| Compound | Space group | Case | Theory | Remark | Result |
|---|---|---|---|---|---|
| Hf2TiC2N | P-3m1 | - | GGA-PBE | - | atomic volume 12 Å^3/atom |
| tetragonal BaSiN₂ | I4̄2d | - | r2SCAN meta-GGA | - | mass density 5.56 g/cm^3; formation energy ΔEcp relative to the most competing phases 111 meV per atom; cohesive energy per atom 5.33 eV per atom |
| cubic Ni₃PtAl₄ | Im3̄m | - | GGA-PBEsol | - | mass density 7.958 g/cm^3; ⟨dNN⟩ 2.532 angstrom; cell parameter a 5.847 angstrom; mean interatomic distance between nickel and its 8 nearest neighbouring atoms 2.532 angstrom; mean interatomic distance between platinum and its 8 nearest neighbouring atoms 2.532 angstrom |
| trigonal Gd₂O₂Te | P3̄m1 | - | r2SCAN meta-GGA | - | net magnetization 0.0 Bohr magnetons per atom |
| hexagonal Ca₃RhN₃ | P6₃/m | - | GGA-PBEsol | - | formation energy -0.7 eV per atom |
| CuBr:Li (N_Li = 10^15 cm⁻³, T_growth = 150 °C, anion share = 1) | - | - | HSE (33% exact exchange) defect energies with mass action | - | log10 of the p-type carrier density in 1/cm³ 18.82; chemical-potential supersaturation -0.549 eV |
| cubic LiAgSe | F4̄3m | - | r2SCAN meta-GGA | - | net magnetization 0.0 Bohr magnetons per atom |
| tetragonal Cs₂I | I4₁/amd | - | GGA-PBE | - | mass density 2.66 g/cm^3; formation energy ΔEcp relative to the most competing phases 59 meV per atom; cohesive energy per atom 1.90 eV per atom; total density of states (TDOS) at EF 0.50 per eV per atom |
| monoclinic YBiSb₂O₈ | C2 | - | G0W0 with spin-orbit coupling | - | calculated band gap Eg 4.3 eV |
| tetragonal YbAg₂Si₂ | I4/mmm | - | r2SCAN meta-GGA | - | calculated band gap Eg 0.0 eV |
| cubic K₂MoO₄ | Fd3̄m | - | PET-OMAD-S (machine-learned potential) | - | lowest zone-centre optic mode frequency (negative when imaginary) 66.99 1/cm; orientation-averaged phonon thermal conductivity at room temperature 1.248 W m-1 K-1; directionally averaged lattice thermal conductivity at room temperature without isotope scattering 1.257 W m-1 K-1 |
| rhombohedral NaCaF₃ | R3c | - | r2SCAN+rVV10 | - | lowest zone-centre optical mode frequency 155 1/cm; highest zone-centre vibrational frequency including the LO shift 497 1/cm |
| tetragonal MnSb₂O₆ | P4₂/mnm | - | PBE+U | - | mass density 5.95 g/cm^3; total density of states (TDOS) at EF 0.02 per eV per atom |
| α-GeSe | Pnma | two-dimensional crystal, 1-layer | rev-vdW-DF2 | doubtful | energy of cleavage 0.5 J/m² |
| tetragonal YRu₂P₂ | I4/mmm | (001) facet | RPBE | - | RPBE molecular adsorption energy of N₂ -0.44 eV |
| tetragonal NaGaSi | P4/nmm | - | r2SCAN meta-GGA | - | atomic volume 21 Å^3/atom |